DFT results

r2SCAN run on HfCuGe2 (P4/nmm), (112) slab (remark: on (112), O next to Hf, H to Cu and Hf) finished: H2O dissociation barrier relative to the adsorbed molecule at the r2SCAN level = 0.45 eV, r²SCAN co-adsorption energy of adjacent H2O fragments = -2.18 eV, ETS(H2O dissociation, r²SCAN) = -0.647 eV